crystal, symmetry, theory, remark, result
tetragonal BaI8In4Sr, I-4, r2SCAN+rVV10, -, volume of the unit cell 1094 Å³; number of formula units Z 2; volume per atom 39.06 Å³
tetragonal AgCCuY2, P4/mmm, PET-OMAD-S (machine-learned potential), -, volume of the unit cell (Z = 1) 91.85 Å³
tetragonal STeZn2, P-4m2, r2SCAN+rVV10, -, volume of the unit cell 94.27 Å³; number of formula units Z 1; volume per atom 23.57 Å³
orthorhombic Au4Mg3Pd2Zn3, Imm2, SevenNet-0 (machine-learned potential), doubtful: it relaxed to a cell whose proportions differ from the given one's by over 8%, volume of the unit cell (24 atoms) 393.6 Å³